formula  symmetry  theory  vibrational entropy at 50 K [J/(mol K)]  vibrational entropy at 100 K [J/(mol K)]  vibrational entropy at 200 K [J/(mol K)]  vibrational entropy at 298 K [J/(mol K)]  vibrational entropy at 600 K [J/(mol K)]  vibrational entropy at 1000 K [J/(mol K)]
Cu3Sb4V2  P63/mmc  r2SCAN  45.0  131.4  257.4  341.1  493.2  607.5